Computed values

Calculations on Al4Mo5ReN12 (Amm2) with DFT (PBEsol) yield a volume of the unit cell of 421.5 Å³, a number of formula units Z of 2 and a volume per atom of 9.580 Å³.

With r2SCAN meta-GGA, we obtain for Sn2PbZnSeTe3 (#38) a volume of the unit cell of 505.7 Å³ and a number of formula units Z of 2.